Task: estimate the r2SCAN+rVV10 result for R-3m BaGeF6(10-10) on P42/nmc ZrO2(001).
Answer: work of separation 0.570 J/m², shortest distance across 2.35 Å and interface dipole -0.567 eV

Q: What does r2SCAN+rVV10 give for Ta2Si (101)/NdSe (100)?
A: The work of separation is 1.83 J/m², the shortest distance across is 2.70 Å and the contact potential is 1.59 eV.

Q: What does r2SCAN+rVV10 give for Ag (111) on top of anti-anatase-structured Mo2N (100)?
A: The work of separation is 2.27 J/m², the work of adhesion (at most twice the metal's surface energy) is 2.27 J/m², the contact angle is 33.3 degrees and the spacing is 2.46 Å.

Task: estimate the r2SCAN+rVV10 result for PtO2 (100)/SnO2 (110), lattice match 3.
Answer: work of separation 1.91 J/m², shortest distance across 2.00 Å and interface dipole -0.0545 eV

Task: estimate the r2SCAN+rVV10 result for P42/mnm GeO2(100) on I41/a NbO2(100).
Answer: work of separation 1.46 J/m², shortest distance across 1.88 Å and interface dipole 1.40 eV

Q: What does r2SCAN+rVV10 give for hexagonal C (0001)/Zn2V2O7 (110) (remark: this method failed a lab check: work of separation)?
A: The work of separation is 0.295 J/m².

Task: estimate the r2SCAN+rVV10 result for BeAl2O4 (101)/ScAl3N4 (010) [wurtzite (11-20)].
Answer: work of separation 1.91 J/m², shortest distance across 1.62 Å and interface dipole 0.622 eV

Task: estimate the r2SCAN+rVV10 result for Ti (0001) on top of cubic perovskite-structured KMgF3 (110) (remark: this method failed a lab check: a work of adhesion's change between two substrates).
Answer: work of separation 1.09 J/m², work of adhesion (at most twice the metal's surface energy) 1.09 J/m² and contact angle 123 degrees

Task: estimate the r2SCAN+rVV10 result for NiMnSb (111)/BaF2 (111) (remark: this method failed a lab check: work of separation).
Answer: work of separation 0.99 J/m²

Q: What does r2SCAN+rVV10 give for cubic PbTiO3 (100)/orthorhombic SrZrO3 (010)?
A: The work of separation is 3.04 J/m², the shortest distance across is 1.91 Å and the interface dipole is 2.11 eV.

Q: What does r2SCAN+rVV10 give for ScPt (110)/GaBO3 (10-11) (remark: this method failed a lab check: work of separation)?
A: The work of separation is 1.93 J/m².

Task: estimate the r2SCAN+rVV10 result for ErNiSb (100)/SnO (001).
Answer: work of separation 1.06 J/m², shortest distance across 2.51 Å and interface dipole -0.280 eV

Task: estimate the r2SCAN+rVV10 result for Ba2ZnSb2 (010)/Si2CN4 (100).
Answer: work of separation 0.70 J/m², shortest distance across 2.68 Å and interface dipole -1.33 eV

Task: estimate the r2SCAN+rVV10 result for MgF2 (100)/AlF3 (01-12).
Answer: work of separation 1.26 J/m², shortest distance across 1.85 Å and interface dipole -2.00 eV

Task: estimate the r2SCAN+rVV10 result for NbPd3 (112)/PbBr2 (001) (remark: this method failed a lab check: work of separation).
Answer: work of separation 0.979 J/m²

Q: What does r2SCAN+rVV10 give for ZrTe2 (0001)/YAlO3 (110) (remark: this method failed a lab check: work of separation)?
A: The work of separation is 0.34 J/m².

Q: What does r2SCAN+rVV10 give for Sc3InN (100)/Y2BiO2 (001)?
A: The work of separation is 2.30 J/m², the shortest distance across is 2.93 Å and the contact potential is -1.66 eV.

Q: What does r2SCAN+rVV10 give for In (001)/NiSb2 (101)?
A: The work of separation is 1.17 J/m², the shortest distance across is 2.64 Å and the contact potential is -0.831 eV.

Q: What does r2SCAN+rVV10 give for BaNiO3 (10-10)/CaO (100), lattice match 2?
A: The work of separation is 0.544 J/m², the shortest distance across is 2.68 Å and the interface dipole is -0.825 eV.

Q: What does r2SCAN+rVV10 give for P4/mmm TiAlN2(001) [rock salt (100)] on Cmcm CrB(010)?
A: The work of separation is 6.70 J/m², the shortest distance across is 2.02 Å and the contact potential is -2.64 eV.

Q: What does r2SCAN+rVV10 give for NbIr3 (111)/Cu (111), lattice match 3?
A: The work of separation is 3.82 J/m², the shortest distance across is 2.47 Å and the contact potential is 0.497 eV.

Q: What does r2SCAN+rVV10 give for Nb (100)/GeAsSe (001) (remark: this method failed a lab check: work of separation)?
A: The work of separation is 3.15 J/m².

Q: What does r2SCAN+rVV10 give for CoPt (100)/CeO2 (110) (remark: this method failed a lab check: work of separation)?
A: The work of separation is 2.42 J/m².

Task: estimate the r2SCAN+rVV10 result for AlInP2 (100) [zincblende (110)]/Ba2CaWO6 (101), lattice match 4.
Answer: work of separation 1.10 J/m², shortest distance across 1.71 Å and interface dipole 3.45 eV

Q: What does r2SCAN+rVV10 give for TiN(001) on C-ended W2C(110) (ζ-Fe2N structure)?
A: The work of separation is 2.40 J/m², the work of adhesion (at most twice the metal's surface energy) is 2.40 J/m², the contact angle is 69.6 degrees and the spacing is 2.09 Å.

Task: estimate the r2SCAN+rVV10 result for P-3m1 Ta2C(10-10) on R-3m CuInO2(01-12) (remark: this method failed a lab check: work of separation).
Answer: work of separation 3.56 J/m²

Task: estimate the r2SCAN+rVV10 result for hexagonal BN (0001)/BaAu2P4 (011).
Answer: work of separation 0.31 J/m², shortest distance across 3.23 Å and interface dipole -0.53 eV

Q: What does r2SCAN+rVV10 give for Fm-3m SnTe(100) on Amm2 BaTiO3(100)?
A: The work of separation is 0.60 J/m², the shortest distance across is 2.04 Å and the interface dipole is 2.28 eV.

Q: What does r2SCAN+rVV10 give for Os(0001) on CaTiO3(001) (orthorhombic perovskite structure) (remark: this method failed a lab check: a work of adhesion's change between two substrates)?
A: The work of separation is 1.27 J/m², the work of adhesion (at most twice the metal's surface energy) is 1.27 J/m² and the contact angle is 131 degrees.

Q: What does r2SCAN+rVV10 give for bilayer AcAgP2Se6 (remark: this method failed a lab check: work of separation)?
A: The work of separation is 0.270 J/m².

Q: What does r2SCAN+rVV10 give for Ni2Si (100)/bcc W (111), lattice match 4?
A: The work of separation is 5.49 J/m², the shortest distance across is 2.39 Å and the contact potential is 0.345 eV.

Q: What does r2SCAN+rVV10 give for Ca(111) on C-ended W2C(110) (ζ-Fe2N structure)?
A: The work of separation is 2.72 J/m², the work of adhesion (at most twice the metal's surface energy) is 1.12 J/m², the contact angle is 0 degrees and the spacing is 1.70 Å.